Computed values

Within r2SCAN, Gd<sub>2</sub>AlGe<sub>6</sub> [C2/m] is found to have a volume of the conventional unit cell of 736.2 Å³ and a number of formula units Z of 4.
MgSnCl<sub>6</sub> [P312] was studied in PET-MAD-S 1.6 (machine-learned potential), where its conventional cell volume (Z = 1) equals 185.9 Å³.
ordered ZnCl<sub>1.5</sub>Br<sub>0.5</sub> [P3m1] was studied in PET-MAD-S 1.6+D3(BJ) (machine-learned potential), where its unit-cell volume (6 atoms) equals 131.3 Å³.
Within PBEsol, La<sub>2</sub>AgIn<sub>3</sub> [P3m1] is found to have a volume of the unit cell (6 atoms) of 159.8 Å³.
Within PBEsol, InAl<sub>3</sub>P<sub>3</sub>As [Amm2] is found to have a volume of the unit cell of 354.9 Å³ and a number of formula units Z of 2.
Sn (tin) [Pm-3m] was studied in vdW-DF-cx, where its cell volume V (1 atom) equals 28.89 Å³.
Within PBEsol, CsRbYInO4 [P2/m] is found to have a cell volume V (Z = 1) of 133.6 Å³.
Cu<sub>3</sub>ScAl<sub>2</sub>Se<sub>6</sub> [C2] was studied in r2SCAN+D3(BJ), where its unit cell volume (Z = 2) equals 525.0 Å³.